First-principles data

## chalcopyrite copper gallium telluride, gallium on the tellurium site
DFT-HSE06 results
remark: further charges may be stable
(−1/−2) double acceptor level above the valence band: 1.28 eV
(−1/−2) double acceptor level below the conduction band: 0.11 eV

## layered perovskite lanthanum dititanate in P21, oxygen self-interstitial
DFT-HSE06 results
(0/−2) transition level above the valence band: 2.63 eV
(0/−2) transition level below the conduction band: 1.94 eV